{"formula": "monoclinic niobium tetrabromide", "sg": "No. 12", "case": "CB electrons", "xc": "HSE06 + SOC", "Seebeck coefficient at 600 K and a carrier concentration of 1e+18 cm⁻³ [μV K⁻¹]": -680, "Seebeck coefficient at 600 K and a carrier concentration of 1e+19 cm⁻³ [μV K⁻¹]": -482, "Seebeck coefficient at 600 K and a carrier concentration of 1e+20 cm⁻³ [μV K⁻¹]": -287, "Seebeck coefficient at 600 K and a carrier concentration of 1e+21 cm⁻³ [μV K⁻¹]": -107}
{"formula": "orthorhombic K2ZnTe2", "sg": "No. 72", "case": "CB electrons", "xc": "HSE06 + SOC", "Seebeck coefficient at 600 K and a carrier concentration of 1e+18 cm⁻³ [μV K⁻¹]": -595, "Seebeck coefficient at 600 K and a carrier concentration of 1e+19 cm⁻³ [μV K⁻¹]": -397, "Seebeck coefficient at 600 K and a carrier concentration of 1e+20 cm⁻³ [μV K⁻¹]": -208, "Seebeck coefficient at 600 K and a carrier concentration of 1e+21 cm⁻³ [μV K⁻¹]": -87}